Calculated properties

When Sc5Rh (C2/m) is calculated with r2SCAN, the enthalpy of formation is -0.3 eV atom⁻¹.
When Cd3GeO4 (P1, No. 1) is calculated with SevenNet-0 (machine-learned potential), the enthalpy of formation is -1.1 eV atom⁻¹.